First-principles data

CsCl-type LuCd by r2SCAN → B_0 69 GPa
W3Pt11 intermetallic in Amm2 by r2SCAN → B_0 299 GPa